Calculated properties

ErPtAl [Pnma] by r²SCAN -> 5d-projected local density of states at the Fermi level per eV per erbium atom 0.50, 5d-projected local density of states at the Fermi level per eV per platinum atom 0.14, 3p-projected local density of states at the Fermi level per eV per aluminum atom 0.38
Gd3Mg2Au3In [Amm2] by r²SCAN -> 5d-projected local density of states at the Fermi level per eV per gadolinium atom 0.98, 4f-projected local density of states at the Fermi level per eV per gadolinium atom 0.050, 5d-projected local density of states at the Fermi level per eV per gold atom 0.066, 5s-projected local density of states at the Fermi level per eV per indium atom 0.040, 5p-projected local density of states at the Fermi level per eV per indium atom 0.78
Ca4ScAg5 [P4/mmm] by r²SCAN -> 3d-projected local density of states at the Fermi level per eV per calcium atom 0.82, 3d-projected local density of states at the Fermi level per eV per scandium atom 1.20, 4d-projected local density of states at the Fermi level per eV per silver atom 0.039
MoMnRh6 [P4/mmm] by r²SCAN -> 4d-projected local density of states at the Fermi level per eV per molybdenum atom 0.53, 3d-projected local density of states at the Fermi level per eV per manganese atom 0.31, 4d-projected local density of states at the Fermi level per eV per rhodium atom 0.64
Ba3Ga4Ge2 [C2/m] by r²SCAN -> 5d-projected local density of states at the Fermi level per eV per barium atom 0.61, 4s-projected local density of states at the Fermi level per eV per gallium atom 0.018, 4p-projected local density of states at the Fermi level per eV per gallium atom 0.27, 4s-projected local density of states at the Fermi level per eV per germanium atom 0.017, 4p-projected local density of states at the Fermi level per eV per germanium atom 0.17
Pd8AgBi2 [C2/m] by r²SCAN -> 4d-projected local density of states at the Fermi level per eV per palladium atom 0.31, 4d-projected local density of states at the Fermi level per eV per silver atom 0.080, 6s-projected local density of states at the Fermi level per eV per bismuth atom 0.079, 6p-projected local density of states at the Fermi level per eV per bismuth atom 0.40
YMg2Pd4Zn [R-3m] by r²SCAN -> 4d-projected local density of states at the Fermi level per eV per yttrium atom 0.73, 4d-projected local density of states at the Fermi level per eV per palladium atom 0.18, 3d-projected local density of states at the Fermi level per eV per zinc atom 0.006
Ca2Pd4AgAs3 [P-4m2] by r²SCAN -> 3d-projected local density of states at the Fermi level per eV per calcium atom 0.30, 4d-projected local density of states at the Fermi level per eV per palladium atom 0.44, 4d-projected local density of states at the Fermi level per eV per silver atom 0.075, 4s-projected local density of states at the Fermi level per eV per arsenic atom 0.059, 4p-projected local density of states at the Fermi level per eV per arsenic atom 0.63